Calculated properties

vdW-DF-cx run on CsCl-type HfRu finished: volume of the conventional unit cell = 33.32 Å³, number of atoms in the cell = 2
SevenNet-0 (machine-learned potential) run on Ca1 Cu1 La1 Pt1 in Amm2, orthorhombic finished: cell volume (Z = 2) = 193.0 Å³
HISS+SOC run on La4Ga4SeS in C2/m finished: unit cell volume = 502.3 Å³, number of formula units Z = 2, volume per atom = 25.12 Å³
DFT-LDA run on Ge1 Ir1 Ni3 Si3 in Pm, monoclinic finished: cell volume = 100.8 Å³, number of atoms in the cell = 8, volume per atom = 12.60 Å³